DFT results

tetragonal TiRh₂Al (space group P4/mmm) / PBEsol+DMFT / Sommerfeld coefficient γ 7.304 mJ/(mol K²)
trigonal VTi₂Si₂C₅ (space group P3m1) / PBEsol+DMFT / Sommerfeld coefficient γ 17.14 mJ/(mol K²)
Ta2NbRu (space group Fm-3m) / PBEsol+DMFT / Sommerfeld coefficient γ 6.560 mJ/(mol K²)
VTiSiGe3 (space group C2) / PBEsol+DMFT / Sommerfeld coefficient γ 6.972 mJ/(mol K²)